Calculated properties

Within GLLB-SC, tetragonal CsCu$_{2}$P (cesium copper phosphide) (space group I4$_{1}$/amd, tetragonal) (external pressure of 1 GPa) (remark: doubtful) is found to have a harmonic mean of the directional hole effective masses of 0.899 m_e.
Within r2SCAN with HSE06 band edges, an interstitial H atom in chalcopyrite BeGeP$_{2}$ is found to have an E(−1/+1) - E$_{VBM}$ of 1.28 eV and an E$_{CBM}$ - E(−1/+1) of 0.34 eV.
LiYbAlF6 (space group P-31c) was studied in r2SCAN + spin-orbit coupling (remark: The undoped crystal's own electrons and holes change the coefficient by 10 μV/K or more up to 10²¹ per cm³ at 300 K, up to 10²¹ at 600 K and up to 10²¹ at 900 K, and the second set's often at heavier doping and lower temperature too. Those values, of which some even have their sign reversed, hang on the overlap, and on giving electrons and holes the same relaxation time. r2SCAN can close a real gap; The holes are so heavy that they may hop rather than move in bands, which the calculation assumes), where its S$_{undoped}$(300 K) equals -37 μV/K, its S$_{undoped}$(600 K) equals -51 μV/K and its S$_{undoped}$(900 K) equals -60 μV/K.
Within DFT (r2SCAN), monoclinic Ta$_{6}$NbRu$_{3}$ intermetallic (space group P2$_{1}$/m, monoclinic) is found to have a tantalum 5d occupation number per atom of 3.9, a band center ε_5d − E$_{F}$ of occupied Ta states of -2.65 eV, a niobium 4d occupation number per atom of 4.4, a band center ε_4d − E$_{F}$ of occupied Nb states of -2.11 eV, a ruthenium 4d occupation number per atom of 7.3 and a band center ε_4d − E$_{F}$ of occupied Ru states of -3.33 eV.
Within DFT (r2SCAN), In9GaPb2 (space group P4/mmm) (+1.5% biaxial strain in the (010) plane) is found to have a volume of 27 A^3/atom.
Within r2SCAN+rVV10, triclinic BaAu$_{2}$Te$_{2}$S$_{6}$ (space group P$\bar{1}$, triclinic) is found to have an energy separation between the two highest valence bands of 0.12 eV.
Within DFT (r2SCAN), xenotime-type holmium arsenate is found to have a u$_{rms}$,∥c(Ho, 298 K) of 0.057 angstrom, a r.m.s. amplitude of thermal vibration of Ho transverse to the c-axis at T = 298 K of 0.066 angstrom, a u$_{rms}$,∥c(As, 298 K) of 0.052 angstrom, a r.m.s. amplitude of thermal vibration of As transverse to the c-axis at T = 298 K of 0.066 angstrom, a u$_{rms}$,∥c(O, 298 K) of 0.075 angstrom and a r.m.s. amplitude of thermal vibration of O transverse to the c-axis at T = 298 K of 0.095 angstrom.
193Ir Mössbauer spectroscopy of tetragonal Ca$_{2}$Ir$_{3}$PtSi$_{4}$ (calcium iridium platinum silicide) (space group P$\bar{4}$m2, tetragonal) was studied in DFT (r2SCAN), where its mean IS (vs. metallic Ir) equals 0.96 mm/s.
Within DFT (r2SCAN), orthorhombic Y$_{3}$Ni$_{2}$Si$_{3}$ (yttrium nickel silicide) (space group Cmcm, orthorhombic) is found to have a real part of the dielectric function at 633 nm of 4.0 and an imaginary relative permittivity (2nk) at 633 nm of 14.
Within r2SCAN+rVV10 shifted to the HSE06 gap, rhombohedral CsHgGa$_{2}$Br$_{8}$ (cesium mercury gallium bromide) (space group R$\bar{3}$, rhombohedral) is found to have a calculated offset of the absorption onset above the band gap of 0.13 eV, a coefficient of direct absorption for 589 nm light of 0.00 per μm and an ideal solar cell efficiency η (thickness L = 0.5 μm, direct absorption) of 3.6 %.
Within DFT (r2SCAN), CaMg4In15 (space group P4/mmm) is found to have an EFG V$_{zz}$ (Ca) of 0.47 ×10²¹ V/m², an EFG asymmetry parameter η at the Ca site of 0.00, a Ca NQCC (absolute value) of 0.461 MHz and a highest zero-field quadrupole resonance frequency of the Ca nuclei of 0.099 MHz.
Within DFT (r2SCAN), cubic VZn$_{7}$ intermetallic (space group Fm$\bar{3}$m, cubic) is found to have a bulk elastic modulus of 88 GPa.